DFT results

We ran r2SCAN meta-GGA on TlAgCd2Se4 (thallium silver cadmium selenide) (I-42m, No. 121) and found that its unit cell volume (Z = 2) is 464.3 Å³.

When Lu12Ta3ReO28 (C2) is calculated with r2SCAN meta-GGA, the unit cell volume is 1118 Å³, the number of atoms in the cell is 88 and the volume per atom is 12.71 Å³.

When CdCu2Se2SiTe2 (Fmm2, No. 42) is calculated with r2SCAN+rVV10, the unit cell volume (32 atoms) is 792.6 Å³.

When MgRhBi intermetallic (Ima2, No. 46) is calculated with r2SCAN+rVV10, the unit cell volume is 239.6 Å³, the number of formula units Z is 4 and the volume per atom is 19.97 Å³.

When LiBr·H2O (P2, No. 3) is calculated with r2SCAN+D4, the unit cell volume (Z = 1) is 65.50 Å³.

We ran BEEF-vdW on MoPd6Zn intermetallic (P4/mmm, No. 123) and found that its unit cell volume is 123.4 Å³, its number of atoms in the cell is 8 and its volume per atom is 15.42 Å³.

When Ni2Cu5 intermetallic (Immm, No. 71) is calculated with EAM (force field), the unit cell volume (14 atoms) is 162.0 Å³.

When La2AsS (P4/mmm) is calculated with SevenNet-0 (machine-learned potential), the unit cell volume (4 atoms) is 109.5 Å³.

We ran r2SCAN meta-GGA on geikielite (MgTiO3) (R-3) and found that its unit cell volume (hexagonal axes, 30 atoms) is 306.8 Å³ and its volume per atom is 10.23 Å³.

When sulvanite-type Cu3TaSe4 (P-43m) is calculated with DFT (PBE), the unit cell volume (8 atoms) is 188.2 Å³.

We ran DFT (PBEsol) on Au2CdSe2SiTe2 (C2, No. 5) and found that its unit cell volume (Z = 2) is 416.6 Å³.

When cubic Mg2Sn is calculated with r2SCAN meta-GGA, the unit cell volume (Z = 4) is 309.1 Å³.

We ran r2SCAN meta-GGA on Zn3MnO4 (Pmmm) and found that its unit cell volume (Z = 1) is 80.01 Å³ and its volume per atom is 10.00 Å³.

We ran DFT (PBEsol) on MnSi (manganese silicide) (Pm-3m, No. 221) and found that its unit cell volume is 21.21 Å³ and its number of formula units Z is 1.

When BrClI2La4O4 (I4mm, No. 107) is calculated with AM05 (remark: doubtful: it relaxed to a cell whose proportions differ from the given one's by over 8%), the unit cell volume (24 atoms) is 658.2 Å³.

When PtWCl6 (platinum tungsten chloride) (P-1, No. 2) is calculated with r2SCAN+rVV10, the unit cell volume is 3746 Å³, the number of atoms in the cell is 160 and the volume per atom is 23.41 Å³.

When B2O6Pb2Zn (C2/m, No. 12) is calculated with r2SCAN meta-GGA, the unit cell volume (22 atoms) is 264.9 Å³.

We ran r2SCAN+rVV10 on CsO3TeTl (P21/c, No. 14) and found that its unit cell volume (24 atoms) is 555.1 Å³.

When Co3In3P4 (Cmc21) is calculated with r2SCAN+rVV10, the unit cell volume is 657.2 Å³ and the number of atoms in the cell is 40.

When Br2Cl4K2Mn (I4/mmm, No. 139) is calculated with MACE-MPA-0 (machine-learned potential), the unit cell volume is 524.6 Å³, the number of formula units Z is 2 and the volume per atom is 29.15 Å³.

We ran r2SCAN+rVV10 on C4H10N2 (P21/c, No. 14) and found that its unit cell volume (Z = 2) is 235.2 Å³.

When CuBiW2O8 (copper bismuth tungsten oxide) (P1, No. 1) is calculated with DFT (PBEsol), the unit cell volume is 159.1 Å³ and the number of atoms in the cell is 12.

When MgAgZn2 intermetallic (I-4m2, No. 119) is calculated with DFT (PBEsol), the unit cell volume is 126.5 Å³ and the number of atoms in the cell is 8.

When ZrTi3Si4 (zirconium titanium silicide) (Pm, No. 6) is calculated with DFT (PBEsol), the unit cell volume is 122.1 Å³ and the number of formula units Z is 1.

We ran PET-OMAD-S (machine-learned potential) on Ga2NP (P3m1) and found that its unit cell volume (4 atoms) is 61.97 Å³.

When BaPdAlSi2 (barium palladium aluminum silicide) (I4mm, No. 107) is calculated with OFR2, the unit cell volume is 204.1 Å³ and the number of atoms in the cell is 10.

When cubic GaSb is calculated with r2SCAN meta-GGA, the unit cell volume (Z = 4) is 230.8 Å³.

When hexagonal Li3Sb is calculated with rSCAN, the unit cell volume is 159.0 Å³ and the number of atoms in the cell is 8.

We ran r2SCAN+D4 on AsLiSTe (P21/m, No. 11) and found that its unit cell volume is 194.9 Å³, its number of formula units Z is 2 and its volume per atom is 24.36 Å³.

When NbS2Se4Ti2 (P3m1, No. 156) is calculated with rev-vdW-DF2, the unit cell volume (9 atoms) is 192.8 Å³ and the volume per atom is 21.42 Å³.

When Ti2CuAl intermetallic (P4/mmm, No. 123) is calculated with MACE-MPA-0 (machine-learned potential), the unit cell volume is 60.51 Å³ and the number of atoms in the cell is 4.

When Pb4SSeSn2Te4 (C2, No. 5) is calculated with PET-OMAD-S (machine-learned potential), the unit cell volume is 731.1 Å³ and the number of atoms in the cell is 24.